Q: What does r²SCAN+rVV10 give for MgTiO (P3m1, trigonal)?
A: The formation enthalpy is -1.90 eV/atom.

As measured, SrMoO4 (tetragonal, I41/a) has a formation enthalpy of -1559 kJ/mol.
Task: estimate the r2SCAN meta-GGA result for SrMoO4 (F-43m, cubic).
Answer: formation enthalpy -2.56 eV/atom

Task: estimate the AM05 result for Li2NbBiS6 (R-3, rhombohedral).
Answer: formation enthalpy -0.56 eV/atom

Q: What does HSE06 hybrid DFT give for Ba5MgBi2Sb2 (Cm)?
A: The formation enthalpy is -1.05 eV/atom.

Task: estimate the r2SCAN meta-GGA result for TlTaB2O6 (Pmn21).
Answer: formation enthalpy -2.55 eV/atom

Task: estimate the r2SCAN meta-GGA result for PaB (Cmcm, orthorhombic).
Answer: formation enthalpy -0.31 eV/atom

Q: What does r2SCAN meta-GGA give for Mn3Ni2Cu4Al3 (P-3m1, trigonal)?
A: The formation enthalpy is -0.31 eV/atom.

Task: estimate the r2SCAN meta-GGA result for arsenopyrite-type FeAsSe.
Answer: formation enthalpy -0.24 eV/atom